Computed values

PET-OMat-S (machine-learned potential) gives NaCrO2 (sodium chromite) (C2/m, monoclinic) (remark: doubtful) a unit cell volume of 86.00 Å³ and a number of atoms in the cell of 8.
PBEsol gives SiO2 (silica) (P6422, hexagonal) a unit cell volume (Z = 3) of 124.5 Å³.
rVV10 predicts that Co3Ru (P-6m2, hexagonal) has a unit cell volume (Z = 1) of 47.68 Å³.
r2SCAN predicts that Ti2TaC2 (P63/mmc) has a unit cell volume of 124.2 Å³ and a number of atoms in the cell of 10.
PBEsol predicts that NbTaO5 (P-1, triclinic) has a unit cell volume (Z = 2) of 167.8 Å³.
PET-OMat-S (machine-learned potential) predicts that NiHfSrAs2 (I-4m2, tetragonal) has a unit cell volume (Z = 2) of 219.0 Å³ and a volume per atom of 21.90 Å³.
PET-OMat-S (machine-learned potential) predicts that CrPdFe3Ni (R3m) has a unit cell volume (hexagonal axes) of 224.8 Å³ and a number of atoms in the cell of 18.
r²SCAN+D3(BJ) gives LaAl (Pm-3m, cubic) a unit cell volume of 54.24 Å³ and a number of formula units Z of 1.
PBEsol gives WKO3 (Pm-3m, cubic) a unit cell volume (5 atoms) of 60.04 Å³.
PBEsol gives CuNa2KO2 (I4/mmm, tetragonal) a unit cell volume (Z = 2) of 194.4 Å³ and a volume per atom of 16.20 Å³.
vdW-DF-cx predicts that Ta5SeS (I4mm, tetragonal) has a unit cell volume of 243.6 Å³ and a number of atoms in the cell of 14.
SevenNet-0 (machine-learned potential) gives Bi2O2S (bismuth oxysulfide) (I4/mmm, tetragonal) a unit cell volume of 181.1 Å³, a number of atoms in the cell of 10 and a volume per atom of 18.11 Å³.